DFT results

With DFT-r2SCAN, we obtain for Cu$_{2}$CdGeS$_{2}$Te$_{2}$ (space group #40) a d$_{max}$ from Ge to its first coordination shell of 2.596 Å.